[DFT-PBEsol] monoclinic Cu8Sn3 [C2/m]: density of states N(E) averaged over approximately EF ± 0.4 eV = 0.303 states/eV per atom, polycrystalline shear modulus in the Voigt-Reuss-Hill approximation = 25.86 GPa, Young's modulus (Voigt–Reuss–Hill average) = 72.41 GPa, Poisson's ratio (Hill) = 0.400, vL (polycrystal) = 4.109 km/s, polycrystalline shear wave velocity = 1.678 km/s
[optB88-vdW] trigonal VTaC2 [P3]: density of states N(E) averaged over approximately EF ± 0.4 eV = 0.488 states/eV per atom
[DFT-r2SCAN] monoclinic Mn3Rh2Se8 [C2/m], Ir at the Rh position, 1/4 substitution (remark: not the ground state): density of states N(E) averaged over approximately EF ± 0.4 eV = 0.271 states/eV per atom, spin polarization P close to the Fermi level = 51.34 %, net spin magnetization integrated over the cell = 22 Bohr magnetons, largest local spin magnetic moment μ_spin = 4.472 Bohr magnetons
[r2SCAN-L] hexagonal IrCu3 [P63/mmc], neutral Ir vacancy, 24-atom supercell: density of states N(E) averaged over approximately EF ± 0.4 eV = 0.819 states/eV per atom
[DFT-r2SCAN] orthorhombic MoCo [Pmma]: density of states N(E) averaged over approximately EF ± 0.4 eV = 0.925 states/eV per atom
[DFT-PBEsol] orthorhombic La2Ir5Ni5 [Pmmm], Co at the Ir position (next to 4 Ir and 4 Ni), 1/10 substitution: density of states N(E) averaged over approximately EF ± 0.4 eV = 1.028 states/eV per atom
[DFT-HSE06] tetragonal Ir3Si [I4/mcm]: density of states N(E) averaged over approximately EF ± 0.4 eV = 0.380 states/eV per atom
[OFR2] D019 Ni3In, Ag at the In position, 1/6 substitution: density of states N(E) averaged over approximately EF ± 0.4 eV = 1.088 states/eV per atom, spin polarization P close to the Fermi level = -35.95 %, largest local spin magnetic moment μ_spin = 0.322 Bohr magnetons
[DFT (LDA)] monoclinic Zr3Ir2NiZnAl2 [Cm], Ta at the Zr position (site 1 of 2), 1/9 substitution: density of states N(E) averaged over approximately EF ± 0.4 eV = 0.555 states/eV per atom
[DFT-r2SCAN] hexagonal WC [P-6m2], Ru substituting for W, 1 in 18: density of states N(E) averaged over approximately EF ± 0.4 eV = 0.119 states/eV per atom
[r2SCAN+D3(BJ)] rhombohedral Nb5C4N [R-3m], S at the N position, 1/4 substitution: density of states N(E) averaged over approximately EF ± 0.4 eV = 0.357 states/eV per atom
[DFT-r2SCAN] Ru6CoCuAl8 [P4/mmm]: density of states N(E) averaged over approximately EF ± 0.4 eV = 0.550 states/eV per atom
[MS1] Ba3PtAu8 [R-3m]: density of states N(E) averaged over approximately EF ± 0.4 eV = 0.449 states/eV per atom
[SOGGA] cubic AgCu4Sn [F-43m]: density of states N(E) averaged over approximately EF ± 0.4 eV = 0.362 states/eV per atom
[DFT-HSE06] tetragonal Ta3Si2 [P4/mbm]: density of states N(E) averaged over approximately EF ± 0.4 eV = 0.414 states/eV per atom, highest Gamma-point phonon wavenumber of the calculated cell = 484.2 cm^-1
[MS1] hexagonal Ni2AgIn [P-6m2]: density of states N(E) averaged over approximately EF ± 0.4 eV = 0.954 states/eV per atom
[mBEEF] HfZr6In [P-6m2]: density of states N(E) averaged over approximately EF ± 0.4 eV = 0.958 states/eV per atom
[OFR2] tetragonal CrMn2Si [P4/mmm]: density of states N(E) averaged over approximately EF ± 0.4 eV = 0.711 states/eV per atom
[vdW-DF2] orthorhombic Zr8Sn2C4SbAs [Imm2]: density of states N(E) averaged over approximately EF ± 0.4 eV = 0.427 states/eV per atom
[DFT-PBEsol] hexagonal Ti3TaAl2N2 [P-6m2]: density of states N(E) averaged over approximately EF ± 0.4 eV = 0.436 states/eV per atom
[DFT (LDA)] orthorhombic NiAg2Cu5 [Pmmm], neutral C interstitial, 32-atom supercell: density of states N(E) averaged over approximately EF ± 0.4 eV = 0.370 states/eV per atom
[DFT-r2SCAN] orthorhombic Sc3Rh [Pnma]: density of states N(E) averaged over approximately EF ± 0.4 eV = 0.933 states/eV per atom
[DFT-r2SCAN] monoclinic TiNi3Si4 [Pm], neutral Ni-on-Ti antisite, 32-atom supercell: density of states N(E) averaged over approximately EF ± 0.4 eV = 0.474 states/eV per atom
[optB88-vdW] triclinic La8Ru3Pt2 [P-1], neutral Pt-on-La antisite (next to 2 Pt and 2 Ru), 26-atom supercell: density of states N(E) averaged over approximately EF ± 0.4 eV = 0.740 states/eV per atom